Calculated properties

Task: estimate the PET-MAD-S 1.6+D3(BJ) (machine-learned potential) result for a nanosheet of GaS (space group P-6m2, hexagonal) (number of layers: 4).
Answer: cleaving energy 0.31 J/m^2

Task: estimate the PBEsol result for a nanosheet of 1T-TiSSe (number of layers: 2) (remark: doubtful: it includes the strain energy of another functional's geometry).
Answer: cleaving energy 0.10 J/m^2

Q: What does PBE+D3(BJ) give for a nanosheet of Cd2In2O5 (space group P-3m1, trigonal) (1 ML)?
A: The cleaving energy is 0.39 J/m^2.

Task: estimate the MACE-MPA-0+D3(BJ) (machine-learned potential) result for a nanosheet of InGaSe2 (space group Pm, monoclinic) (number of layers: 2).
Answer: cleaving energy 0.30 J/m^2